With r2SCAN+rVV10, we obtain for rhombohedral Ag2 Cl6 Cs1 Sb1 (R3) a theoretical band gap of 2.95 eV. Calculations on O on N's site next to Ti on Al's site in wurtzite AlN (P63mc) with HSE06 hybrid DFT yield a transition level above valence band (+2/+1) of 2.50 eV, a transition level below conduction band (+2/+1) of 3.10 eV, a transition level above valence band (+1/0) of 4.05 eV, a transition level below conduction band (+1/0) of 1.55 eV, a transition level above valence band (0/-1) of 5.29 eV and a transition level below conduction band (0/-1) of 0.31 eV. With r2SCAN meta-GGA, we obtain for cubic C1 Gd3 Sc1 (Pm-3m) (keeping the Gd3ScO lattice) (remark: without LO-TO splitting) a highest zone-center phonon frequency of 230 cm-1. With r2SCAN50, we obtain for tetragonal Ba1 Ca3 H4 Mg4 P4 (I4mm) a theoretical smallest direct gap of 3.962 eV.